{"formula": "Sc5As4P", "sg": "#87", "xc": "r2SCAN", "elastic tensor component C16 [GPa]": 17.0}
{"formula": "Zr6PdGa", "sg": "#200", "xc": "r2SCAN", "elastic tensor component C11 [GPa]": 186, "elastic tensor component C12 [GPa]": 69.3, "elastic tensor component C44 [GPa]": 32.4}
{"formula": "Pd8InSb2", "sg": "#12", "xc": "r2SCAN", "elastic tensor component C44 [GPa]": 52.4, "elastic tensor component C55 [GPa]": 20.3, "elastic tensor component C66 [GPa]": 45.9, "elastic tensor component C15 [GPa]": -8.0, "elastic tensor component C25 [GPa]": 9.4, "elastic tensor component C35 [GPa]": 10.6}
{"formula": "Ti2FeIr2AuAl2", "sg": "#115", "xc": "r2SCAN", "elastic tensor component C11 [GPa]": 299, "elastic tensor component C12 [GPa]": 102, "elastic tensor component C13 [GPa]": 180, "elastic tensor component C33 [GPa]": 236, "elastic tensor component C44 [GPa]": 111, "elastic tensor component C66 [GPa]": 29.5}
{"formula": "ScAgGa", "sg": "#44", "xc": "r2SCAN", "elastic tensor component C11 [GPa]": 185, "elastic tensor component C12 [GPa]": 51.8, "elastic tensor component C13 [GPa]": 72.9, "elastic tensor component C22 [GPa]": 131, "elastic tensor component C23 [GPa]": 55.9, "elastic tensor component C33 [GPa]": 182}
{"formula": "Ba2Mg5Zn5", "sg": "#47", "xc": "r2SCAN", "elastic tensor component C11 [GPa]": 70.7, "elastic tensor component C12 [GPa]": 26.7, "elastic tensor component C13 [GPa]": 30.6, "elastic tensor component C22 [GPa]": 57.0, "elastic tensor component C23 [GPa]": 24.1, "elastic tensor component C33 [GPa]": 54.6}
{"formula": "La2NiZn", "sg": "P21/m", "xc": "r2SCAN", "elastic tensor component C44 [GPa]": 9.8, "elastic tensor component C55 [GPa]": 7.9, "elastic tensor component C66 [GPa]": 16.7, "elastic tensor component C15 [GPa]": 0.2, "elastic tensor component C25 [GPa]": -1.3, "elastic tensor component C35 [GPa]": -7.2}
{"formula": "C5H10Br2O2", "sg": "#14", "xc": "r2SCAN+rVV10", "elastic tensor component C11 [GPa]": 37.7, "elastic tensor component C12 [GPa]": 7.0, "elastic tensor component C13 [GPa]": 9.7, "elastic tensor component C22 [GPa]": 18.2, "elastic tensor component C23 [GPa]": 10.9, "elastic tensor component C33 [GPa]": 19.7}
{"formula": "Mg2MnRh3", "sg": "#65", "xc": "r2SCAN", "elastic tensor component C11 [GPa]": 257, "elastic tensor component C12 [GPa]": 69.1, "elastic tensor component C13 [GPa]": 101, "elastic tensor component C22 [GPa]": 253, "elastic tensor component C23 [GPa]": 101, "elastic tensor component C33 [GPa]": 218}
{"formula": "Dy6Co2Ga", "sg": "Immm", "xc": "r2SCAN", "elastic tensor component C44 [GPa]": 30.2, "elastic tensor component C55 [GPa]": 25.9, "elastic tensor component C66 [GPa]": 29.7}
{"formula": "Ca3AuAl3Si2", "sg": "#189", "xc": "r2SCAN", "elastic tensor component C11 [GPa]": 140, "elastic tensor component C12 [GPa]": 33.7, "elastic tensor component C13 [GPa]": 39.3, "elastic tensor component C33 [GPa]": 159, "elastic tensor component C44 [GPa]": 71.8}
{"formula": "Ag4In", "sg": "#87", "xc": "r2SCAN", "elastic tensor component C16 [GPa]": -14.9}
{"formula": "C5H13N3O5", "sg": "#4", "xc": "r2SCAN+rVV10", "elastic tensor component C46 [GPa]": 0.8}
{"formula": "Ba2Ca3Rh2", "sg": "#12", "xc": "r2SCAN", "elastic tensor component C46 [GPa]": -0.9}
{"formula": "ScRhCuSi2", "sg": "#119", "xc": "r2SCAN", "elastic tensor component C11 [GPa]": 207, "elastic tensor component C12 [GPa]": 93.1, "elastic tensor component C13 [GPa]": 133, "elastic tensor component C33 [GPa]": 254, "elastic tensor component C44 [GPa]": 68.4, "elastic tensor component C66 [GPa]": 55.8}
{"formula": "Y4SnGe2", "sg": "#122", "xc": "r2SCAN", "elastic tensor component C11 [GPa]": 139, "elastic tensor component C12 [GPa]": 29.7, "elastic tensor component C13 [GPa]": 30.3, "elastic tensor component C33 [GPa]": 152, "elastic tensor component C44 [GPa]": 36.5, "elastic tensor component C66 [GPa]": 29.5}